Simulation summary

## Ba3Li4As4 in Immm, No. 71
r2SCAN+rVV10 results
cell volume V (Z = 2): 527.6 Å³
volume per atom: 23.98 Å³

## AlYSr2O5 in Imma, No. 74
r2SCAN meta-GGA results
cell volume V: 536.4 Å³
number of atoms in the cell: 36
volume per atom: 14.90 Å³

## VTiC2 in R-3m, No. 166
r2SCAN meta-GGA results
cell volume V (hexagonal axes): 113.6 Å³
number of formula units Z: 3
volume per atom: 9.470 Å³

## PbSiGe2 in P-4m2
LAK results
cell volume V: 109.4 Å³
number of formula units Z: 1

## NbTiBiO6 in Pna21, No. 33
r2SCAN+U results
cell volume V: 444.6 Å³
number of atoms in the cell: 36
volume per atom: 12.35 Å³

## Na3Rb2Br5 in C2/m, No. 12
DFT (PBEsol) results
cell volume V: 637.6 Å³
number of formula units Z: 2

## IrB in Pnma
r2SCAN meta-GGA results
cell volume V (Z = 4): 87.68 Å³

## Cu2NiCoTi4 in P4mm, No. 99
SevenNet-l3i5 (machine-learned potential) results
cell volume V (8 atoms): 112.6 Å³

## BaAuAs in P-6m2, No. 187
MS2 results
cell volume V (3 atoms): 81.86 Å³
volume per atom: 27.29 Å³

## RuScPb2O6 in C2/m, No. 12
r2SCAN meta-GGA results
cell volume V (Z = 2): 257.4 Å³

## Sn6Ni6Dy in P6/mmm, No. 191
DFT (PBE) results
cell volume V (13 atoms): 221.3 Å³

## LiCa2O2Br in R-3m, No. 166
r2SCAN meta-GGA results
cell volume V (hexagonal axes, 18 atoms): 337.9 Å³

## Ga4Zn3La in P4/mmm, No. 123
r2SCAN meta-GGA results
cell volume V: 149.9 Å³
number of atoms in the cell: 8

## TaPd7 in I4/mmm
r2SCAN meta-GGA results
cell volume V: 241.4 Å³
number of formula units Z: 2

## NaLiGeTeO6 in R3
r2SCAN meta-GGA results
cell volume V (hexagonal axes, Z = 3): 341.3 Å³
volume per atom: 11.38 Å³

## LaB6 in Pm-3m, No. 221
DFT (PBEsol) results
cell volume V (Z = 1): 70.42 Å³

## NiRuMoW in Pmm2, No. 25
r2SCAN meta-GGA results
cell volume V: 55.79 Å³
number of formula units Z: 1

## GaMg16Ba2 in C2/m, No. 12
r2SCAN meta-GGA results
cell volume V: 982.7 Å³
number of atoms in the cell: 38

## Pd4Sc3Y4 in Cmc21, No. 36
r2SCAN meta-GGA results
cell volume V: 1031 Å³
number of formula units Z: 4

## Nb2PdS6 in C2/m, No. 12
rVV10 results
cell volume V: 359.3 Å³
number of atoms in the cell: 18

## Ti5SiTe2 in I4/mcm, No. 140
r2SCAN meta-GGA results
cell volume V: 549.4 Å³
number of formula units Z: 4

## NaZnFe2(PO4)3 in P212121
r2SCAN+U results
cell volume V (76 atoms): 934.8 Å³

## NbCr2Si6 in C222
DFT (PBE) results
cell volume V (Z = 2): 233.5 Å³

## Mo2MnF12 in P-1, No. 2
r2SCAN+U+rVV10 results
cell volume V: 201.0 Å³
number of atoms in the cell: 15
volume per atom: 13.40 Å³